Calculated properties

W3Fe3Ge2 in Pmmm; DFT-PBE (remark: another spin order may be lower); total magnetization per formula unit 5.86 μB
ZnAl2GeSe6 in Pna21; r2SCAN+rVV10; total magnetization per formula unit 0.00 μB